Task: estimate the r2SCAN with HSE06 band edges result for a nitrogen substitutional on oxygen in natrotantite (Na2O11Ta4) (at (0.75, 0, 0.25), Wyckoff 18e, for the growth condition that minimizes the defect's E_f) (remark: further charges may be stable).
Answer: E_form at the VBM (q = +3) -3.29 eV, E_form at the VBM (q = +2) -2.09 eV, E_form at the VBM (q = +1) 0.06 eV, E_form at the VBM (q = 0) 2.35 eV and E_form at the VBM (q = -1) 4.37 eV

Q: What does r2SCAN+rVV10 with HSE06 band edges give for a lithium substitutional on cadmium in ordered Cd0.5Zn0.5Se (Cm) (Wyckoff position 2a at (0, 0, 0), chemical potentials most favourable to the defect)?
A: The E_form at the VBM (q = +1) is 1.38 eV, the E_form at the VBM (q = 0) is 1.00 eV and the E_form at the VBM (q = -1) is 1.06 eV.

Q: What does r2SCAN with HSE06 band edges give for the oxygen vacancy in ordered Ba0.25Sr0.75O (Cmmm) (4h site at (0.26, 0, 0.5), under the most favorable growth conditions for the defect) (remark: further charges may be stable)?
A: The E_form at the VBM (q = +2) is -4.97 eV, the E_form at the VBM (q = +1) is -2.54 eV and the E_form at the VBM (q = 0) is 1.46 eV.

Q: What does r2SCAN with HSE06 band edges give for aluminum on the gallium site in ordered Ga0.25Al0.75N (Pmn2_1) (in the growth limit that most favours this defect)?
A: The E_form at the VBM (q = 0) is -0.05 eV.

Task: estimate the r2SCAN+rVV10 with HSE06 band edges result for sulfur on the mercury site in Cd2HgS3 (Cc) (in the growth limit that most favours this defect) (remark: further charges may be stable).
Answer: E_form at the VBM (q = +2) 1.08 eV, E_form at the VBM (q = +1) 1.25 eV and E_form at the VBM (q = 0) 2.03 eV

Task: estimate the r2SCAN with HSE06 band edges result for a tin substitutional on indium in Cu2In2SSe3 (C2) (in the growth limit that most favours this defect) (remark: further charges may be stable).
Answer: E_form at the VBM (q = +1) -0.20 eV and E_form at the VBM (q = -1) 1.96 eV

Q: What does r2SCAN+rVV10 with HSE06 band edges give for aluminum on the tellurium site in chalcopyrite AlLiTe2 (in the growth limit that most favours this defect) (remark: further charges may be stable)?
A: The E_form at the VBM (q = +3) is 0.78 eV, the E_form at the VBM (q = +2) is 1.50 eV, the E_form at the VBM (q = +1) is 1.64 eV, the E_form at the VBM (q = 0) is 3.01 eV, the E_form at the VBM (q = -1) is 5.01 eV and the E_form at the VBM (q = -2) is 7.91 eV.

Task: estimate the r2SCAN+rVV10 with HSE06 band edges result for Se vacancy in La3CuGeSe7 (P63) (site 6c at 0.1 0.58 0.26, in the growth that favours it most) (remark: further charges may be stable).
Answer: E_form at the VBM (q = +2) 0.16 eV, E_form at the VBM (q = +1) 0.80 eV and E_form at the VBM (q = 0) 1.06 eV

Q: What does r2SCAN with HSE06 band edges give for a cobalt substitutional on magnesium in Mg2P2Zn (P3m1) (Wyckoff position 1a at (0, 0, 0), chemical potentials most favourable to the defect) (remark: further charges may be stable)?
A: The E_form at the VBM (q = +3) is 1.01 eV, the E_form at the VBM (q = +2) is 0.84 eV, the E_form at the VBM (q = +1) is 0.96 eV, the E_form at the VBM (q = 0) is 1.07 eV, the E_form at the VBM (q = -1) is 2.19 eV and the E_form at the VBM (q = -2) is 4.18 eV.

Q: What does r2SCAN with HSE06 band edges give for a hydrogen interstitial in BiO6SbSn (P312) (in the growth limit that most favours this defect)?
A: The E_form at the VBM (q = +1) is -1.52 eV and the E_form at the VBM (q = -1) is 4.41 eV.

Q: What does r2SCAN with HSE06 band edges give for a lithium substitutional on beryllium in BeO3Zn2 (Imm2) (in the growth limit that most favours this defect) (remark: further charges may be stable)?
A: The E_form at the VBM (q = +1) is 1.82 eV, the E_form at the VBM (q = 0) is 1.35 eV and the E_form at the VBM (q = -1) is 2.02 eV.

Task: estimate the r2SCAN with HSE06 band edges result for Mn on Cu's site in Cu2GaAlSe2S2 (C2) (site 2a at 0 0 0, in the growth that favours it most).
Answer: E_form at the VBM (q = -1) 4.21 eV and E_form at the VBM (q = -2) 6.36 eV